Computed values

Formula; Symmetry; Method; Result
CdHg2BeTe4; I-4; r²SCAN; volume 31.6 Å³ per atom
TiTa2Te4; C2/m; r²SCAN; "shear modulus 43.6 GPa; Young's modulus 109 GPa; Poisson ratio 0.25; density 8.93 g/cm³; hydrostatic bulk modulus 70.9 GPa; universal anisotropy index 0.43"